1. Ba4Ru2WO12 (R3m): r²SCAN+SOC magnetocrystalline anisotropy constant 1.00 MJ/m³, magneto-crystalline anisotropy energy E_MCA 0.82 meV per magnetic atom
2. Fr4Mn3F10 (francium manganese fluoride) (I4/mmm, No. 139): r²SCAN+SOC magnetocrystalline anisotropy constant 0.030 MJ/m³, magneto-crystalline anisotropy energy E_MCA 0.019 meV per magnetic atom
3. Ni3Pt (Pmm2): r²SCAN+SOC magnetocrystalline anisotropy constant 1.91 MJ/m³, magneto-crystalline anisotropy energy E_MCA 0.19 meV per magnetic atom, magnetocrystalline anisotropy field μ₀H_A 7.3 T, magnetic hardness parameter 2.37, theoretical limit of the magnetic energy product (BH)_max 85 kJ/m³, net spin magnetization 0.65 T; vs experimental value: Ni0.75Pt0.25 (alloy): saturation moment per atom = 0.44 μB
4. Ag2MnTi2S6 (P-31m): r²SCAN+SOC magnetocrystalline anisotropy constant -0.081 MJ/m³, magneto-crystalline anisotropy energy E_MCA -0.11 meV per magnetic atom